DFT results

Calculations on the Mn-Co-Ni-Ga compound MnCo2NiGa4 [R-3m] with r²SCAN with spin–orbit coupling yield a magnetic anisotropy constant of -0.40 MJ/m³, a magnetic anisotropy energy of -0.083 meV per magnetic atom and a spin magnetisation of 0.66 T.

With r²SCAN with spin–orbit coupling, we obtain for the titanium cobalt tin antimonide Ti10CoSnSb4 [I422] a magnetic anisotropy constant of -0.13 MJ/m³, a magnetic anisotropy energy of -0.23 meV per magnetic atom and a spin magnetisation of 0.07 T.

Calculations on the hafnium iron arsenide HfFeAs [P4/nmm] with r²SCAN with spin–orbit coupling yield a magnetic anisotropy constant of -6.93 MJ/m³ and a magnetic anisotropy energy of -2.0 meV per magnetic atom.

Calculations on MnTi5S10 [P-3m1] with r²SCAN with spin–orbit coupling yield a magnetic anisotropy constant of -0.18 MJ/m³ and a spin magnetisation of 0.12 T.